First-principles data

Calculations on Ni$_{3}$Os$_{3}$W$_{2}$ in P-6m2 with GGA-PBE yield a magnetic moment of 0.00 μB per formula unit. With HSE, we obtain for BiFeNbO$_{6}$Sr in R3 (remark: another spin order may be lower) a net magnetic moment of 4.0 μB per formula unit. With r²SCAN, we obtain for Na$_{3}$NbO$_{4}$ in I-42m a magnetic moment of 0.00 μB/formula unit. With r2SCAN+rVV10, we obtain for S$_{4}$SiY$_{5}$ in I4/m a magnetic moment per formula unit of 0.00 μB. Calculations on Mo2O2IBr3 in P1 with LDA (remark: doubtful: this method may have relaxed the cell to another structure than the given one) yield a net magnetic moment of 0.00 μB per formula unit. With r²SCAN, we obtain for Ir$_{2}$NiU in P4/mmm a net magnetic moment per f.u. of 0.4 μB. With r²SCAN, we obtain for Na4HgTlSb in R3m a magnetic moment per formula unit of 0.00 μB. Calculations on InLaNSb in R3m with r²SCAN yield a magnetic moment per formula unit of 0.00 μB. Calculations on AgPt$_{4}$Tb in Cmmm with r²SCAN (remark: 4f moments left out) yield a magnetic moment of 0.00 μB/formula unit. With r2SCAN+U, we obtain for CeU2O7 in C2/m a magnetic moment per formula unit of 0.00 μB. With r²SCAN, we obtain for InNaNi$_{2}$Te$_{2}$ in P6$_{3}$/mmc a net moment per formula unit of 0.00 μB. Calculations on NaPrTe2 in I4/mcm with r2SCAN+rVV10 (remark: 4f moments left out) yield a net magnetic moment of 0.00 μB/formula unit. Calculations on CdCl$_{2}$ in R-3m with rev-vdW-DF2 yield a net magnetic moment per f.u. of 0.00 μB. Calculations on Cu$_{3}$O$_{4}$Sr in Cmmm with PBEsol+SOC yield a net magnetic moment of 0.42 μB per formula unit. Calculations on Sc3GaC in Pm-3m with r²SCAN yield a magnetic moment of 0.00 μB/formula unit. With r²SCAN, we obtain for F$_{48}$FeIn$_{8}$P$_{7}$ in P1 (remark: the magnetic order is undecided) a net magnetic moment of 5.00 μB per formula unit. Calculations on Hf2Ag3B3 in Cmcm with r²SCAN yield a total spin moment of 0.00 μB/formula unit. Calculations on CoMnMoSc in P4mm with GGA-PBE (remark: another spin order may be lower) yield a net magnetic moment of 1.12 μB per formula unit. Calculations on Lu$_{2}$N$_{2}$Zr in P-3m1 with r2SCAN+rVV10 yield a net moment per formula unit of 0.00 μB. Calculations on Co$_{3}$Lu in R-3m with rVV10 yield a magnetic moment of 3.62 μB/formula unit. Calculations on MgSn2Sb2 in P1 with r2SCAN+rVV10 yield a magnetic moment of 0.00 μB/formula unit. Calculations on O$_{32}$Pd$_{16}$Sr$_{3}$ in P-1 with r²SCAN yield a magnetic moment of 5.97 μB per formula unit. Calculations on Ca$_{2}$Pd$_{2}$Sb in Fdd2 with r²SCAN yield a total magnetic moment of 0.00 μB per formula unit. Calculations on CsRuO4(O2)Cl in P1 with r²SCAN (remark: the magnetic order is undecided) yield a net moment per formula unit of 0.00 μB. With HSE, we obtain for NbO$_{4}$Y in I4$_{1}$/amd a magnetic moment of 0.00 μB per formula unit. With r²SCAN, we obtain for Hf$_{2}$NbO$_{8}$V in I-4 (remark: another spin order may be lower) a total spin moment of 2.00 μB/formula unit. Calculations on Co$_{8}$Pd in I4/mmm with HSEsol (remark: doubtful: the cells may be in different spin or electronic states, so their differences needn't come from the stated change) yield a total spin moment of 15.82 μB/formula unit. Calculations on MnCo3Ga2 in Cmmm with SCAN+rVV10 (remark: other calculations of this phase find no net moment) yield a magnetic moment per formula unit of 5.55 μB. Calculations on Ce3Os in Pnma with r²SCAN yield a net moment per formula unit of 3.5 μB. With r2SCAN+U, we obtain for F$_{6}$NiPdRb$_{2}$ in R-3m a magnetic moment per formula unit of 0.00 μB. Calculations on CoFeGaV in F-43m with WC (remark: other calculations of this phase find no net moment) yield a magnetic moment per formula unit of 0.97 μB. Calculations on Ca2LuY2Co5C5 in P-4m2 with r²SCAN yield a total magnetic moment of 0.00 μB/formula unit.